Simulation summary

Sr3CaZn8 (No. 160) | r²SCAN | free-carrier plasma energy without interband screening: 4.98 eV | minimum unscreened plasma energy over polarizations: 4.88 eV | lowest plasmon excitation energy: 10.77 eV | LSPR quality factor −ε′/ε″ (λ = 633 nm): 2.0 | total solar absorptance of an opaque surface: 25 % | daylight transmittance of a 10 nm film: 40 %
LaTeS (No. 129) | r2SCAN+rVV10 | free-carrier plasma energy without interband screening: 5.35 eV | minimum unscreened plasma energy over polarizations: 1.28 eV | lowest plasmon excitation energy: 11.22 eV | total solar absorptance of an opaque surface: 49 % | width of the hyperbolic region: 1.51 eV
Mg2Rh2P (No. 127) | r²SCAN | free-carrier plasma energy without interband screening: 4.48 eV | minimum unscreened plasma energy over polarizations: 3.86 eV | lowest plasmon excitation energy: 13.74 eV | total solar absorptance of an opaque surface: 46 % | daylight transmittance of a 10 nm film: 27 % | width of the hyperbolic region: 0.00 eV
La4SnSeS2 (No. 10) | r2SCAN+rVV10 | free-carrier plasma energy without interband screening: 2.95 eV | minimum unscreened plasma energy over polarizations: 2.64 eV | lowest plasmon excitation energy: 11.59 eV | total solar absorptance of an opaque surface: 60 % | daylight transmittance of a 10 nm film: 51 % | width of the hyperbolic region: 0.00 eV
MgIr5 (R32) | r²SCAN | free-carrier plasma energy without interband screening: 3.40 eV | minimum unscreened plasma energy over polarizations: 3.06 eV | LSPR quality factor −ε′/ε″ (λ = 633 nm): 0.09 | total solar absorptance of an opaque surface: 31 % | daylight transmittance of a 10 nm film: 12 % | width of the hyperbolic region: 0.00 eV
Pd5Ga2Sn (No. 140) | r²SCAN | free-carrier plasma energy without interband screening: 4.82 eV | minimum unscreened plasma energy over polarizations: 4.35 eV | total solar absorptance of an opaque surface: 40 % | daylight transmittance of a 10 nm film: 23 % | width of the hyperbolic region: 0.00 eV | mean ε2 over 800–2500 nm (interband only, no Drude term): 29
CrRh2 (No. 139) | r²SCAN | free-carrier plasma energy without interband screening: 5.34 eV | lowest plasmon excitation energy: 9.38 eV | LSPR quality factor −ε′/ε″ (λ = 633 nm): 0.37 | total solar absorptance of an opaque surface: 27 % | daylight transmittance of a 10 nm film: 11 % | mean ε2 over 800–2500 nm (interband only, no Drude term): 76
Sc2MgO (No. 166) | r²SCAN | free-carrier plasma energy without interband screening: 3.09 eV | minimum unscreened plasma energy over polarizations: 2.66 eV | LSPR quality factor −ε′/ε″ (λ = 633 nm): 0.00 | total solar absorptance of an opaque surface: 43 % | daylight transmittance of a 10 nm film: 30 % | mean ε2 over 800–2500 nm (interband only, no Drude term): 33
Mg3Rh2Ga9 (No. 71) | r²SCAN | free-carrier plasma energy without interband screening: 4.74 eV | minimum unscreened plasma energy over polarizations: 3.58 eV | lowest plasmon excitation energy: 14.89 eV | LSPR quality factor −ε′/ε″ (λ = 633 nm): 0.05 | total solar absorptance of an opaque surface: 37 % | daylight transmittance of a 10 nm film: 15 %
BaAuAl2Si (No. 107) | r²SCAN | free-carrier plasma energy without interband screening: 3.83 eV | minimum unscreened plasma energy over polarizations: 2.34 eV | lowest plasmon excitation energy: 12.58 eV | total solar absorptance of an opaque surface: 46 % | daylight transmittance of a 10 nm film: 19 % | width of the hyperbolic region: 0.00 eV
Sc2ZrN3 (No. 164) | r²SCAN | free-carrier plasma energy without interband screening: 4.92 eV | minimum unscreened plasma energy over polarizations: 3.55 eV | lowest plasmon excitation energy: 2.01 eV | interband absorption onset energy: 0.49 eV | width of the transparency window above the plasmon: 0.60 eV | LSPR quality factor −ε′/ε″ (λ = 633 nm): 0.93
MgRh6Zn (No. 12) | r²SCAN | free-carrier plasma energy without interband screening: 4.18 eV | minimum unscreened plasma energy over polarizations: 3.24 eV | lowest plasmon excitation energy: 22.78 eV | LSPR quality factor −ε′/ε″ (λ = 633 nm): 0.35 | total solar absorptance of an opaque surface: 30 % | daylight transmittance of a 10 nm film: 12 %